FeRuB2 (Imm2, orthorhombic) | MACE-MPA-0 (machine-learned potential) (remark: without LO-TO splitting) | highest phonon wavenumber at q = 0 (without LO–TO splitting): 717 cm^-1
vanadium dioxide (VO2) (Pbca, orthorhombic), at 600 kelvin | r2SCAN+U (remark: These force constants put the top of the spectrum at 813 cm⁻¹, where frozen waves give 856, so the fit is doubtful) | κ_lat: 6.2 W/mK | lattice thermal conductivity κl in the absence of isotopic disorder: 6.3 W/mK | κL at 100 nm grain size: 5.1 W/mK | lattice contribution to the thermal diffusivity: 1.7 mm²/s | isochoric heat capacity Cv: 3.70 MJ/(m³ K) | mode-heat-capacity-weighted average anharmonic linewidth as a percentage of frequency: 3.2